[HSEsol] barium zirconium tin oxide Ba₂ZrSnO₆ (space group P4/mmm, tetragonal): volume of the unit cell (Z = 1) = 140.3 Å³, volume per atom = 14.03 Å³
[MS-PBEl] TiTa₃Si₂C₆ (space group P3m1, trigonal): volume of the unit cell (Z = 1) = 153.3 Å³, volume per atom = 12.77 Å³
[DFT-r2SCAN] PbPd(CO3)2 (space group P-1): volume of the unit cell = 138.5 Å³, number of atoms in the cell = 10
[r2SCAN+rVV10] UO₂(O₂)·4H₂O (space group C2/c, monoclinic): volume of the unit cell (68 atoms) = 636.5 Å³, volume per atom = 9.360 Å³
[rev-vdW-DF2] TaAl2 (space group I4/mmm): volume of the unit cell = 100.3 Å³, number of atoms in the cell = 6
[DFT-r2SCAN] intermetallic HfRuRhIn (space group P4̄3m, cubic): volume of the unit cell = 264.1 Å³, number of formula units Z = 4
[DFT-PBEsol] indium gallium phosphide In₂GaP₃ (space group P4̄m2, tetragonal): volume of the unit cell = 282.6 Å³, number of atoms in the cell = 12
[optB86b-vdW] damiaoite (PtIn₂): volume of the unit cell = 265.6 Å³, number of atoms in the cell = 12
[PET-MAD-S 1.6 (machine-learned potential)] barium strontium cadmium fluoride BaSrCdF₆ (space group Imm2, orthorhombic): volume of the unit cell = 291.1 Å³, number of formula units Z = 2, volume per atom = 16.17 Å³
[DFT-HSE06] CdYCu4 (space group F-43m): volume of the unit cell (24 atoms) = 378.2 Å³
[PET-OMAD-S (machine-learned potential)] Y3ScGa4 (space group Im-3m): volume of the unit cell = 336.8 Å³, number of atoms in the cell = 16
[DFT-r2SCAN] intermetallic Fe₃Zn (space group P4/mmm, tetragonal): volume of the unit cell (4 atoms) = 48.40 Å³
[HISS] YAP (yttrium orthoaluminate): volume of the unit cell = 200.7 Å³, number of formula units Z = 4, volume per atom = 10.04 Å³
[BLYP+D3(BJ)] skippenite (Bi₂Se₂Te) (space group R3̄m, rhombohedral): volume of the unit cell (hexagonal axes, Z = 3) = 456.6 Å³
[DFT-PBEsol] intermetallic YPtSn (space group F4̄3m, cubic): volume of the unit cell (12 atoms) = 283.1 Å³
[DFT-PBE] Ca₃PBi (space group P6̄m2, hexagonal): volume of the unit cell = 183.9 Å³, number of formula units Z = 1
[DFT (LDA)] Ge7Se6Te (space group C2/m): volume of the unit cell = 606.0 Å³, number of formula units Z = 2, volume per atom = 21.64 Å³
[DFT-PBE] B2 MgAu (space group Pm-3m): volume of the unit cell (Z = 1) = 36.04 Å³
[MACE-MPA-0 (machine-learned potential)] LaTaN₂O (space group Fmmm, orthorhombic): volume of the unit cell (Z = 8) = 533.0 Å³
[DFT-PBEsol] vanadium rhenium boride VReB₄ (space group P6̄m2, hexagonal): volume of the unit cell = 52.86 Å³, number of atoms in the cell = 6
[r2SCAN+rVV10] Pb2SnF6 (space group Pmc21): volume of the unit cell (Z = 4) = 569.9 Å³
[r2SCAN+rVV10] FeTiAsSe2 (space group P2/m): volume of the unit cell (Z = 4) = 360.8 Å³, volume per atom = 18.04 Å³
[vdW-DF] strontium zirconium oxide Sr₆ZrO₈ (space group Fm3̄m, cubic): volume of the unit cell (Z = 4) = 1100 Å³
[MACE-MPA-0 (machine-learned potential)] MoPt2Si3 (space group Pmc21): volume of the unit cell (Z = 2) = 176.8 Å³, volume per atom = 14.73 Å³